Simulation summary

## SrZnNi(PO4)2 (P-1)
HSE06 results
computed electronic band gap: 5.48 eV

## Co2Ru (Immm, no. 71)
PBEsol+DMFT results
largest screened d-shell local moment in the paramagnetic phase: 0.325 μ_B
highest instantaneous on-site magnetic moment of the d electrons: 1.559 μ_B
quasiparticle mass enhancement: 1.567

## GaCoSc2Ge (C2/m, no. 12), -3% uniaxial strain along [100]
PBEsol results
D(E) averaged from about 0.2 eV below to about 0.2 eV above EF: 0.667 states/eV per atom
strain energy per atom: 7.025 meV atom⁻¹
axial stress under uniaxial loading (tensile positive): -4.567 GPa

## Ce2LaRb3Se6 (C2/m, no. 12)
r2SCAN+rVV10 results
E above hull: 0.0 meV atom⁻¹
cohesive energy (E_coh): 4.68 eV per atom
ρ_calc: 4.80 g cm⁻³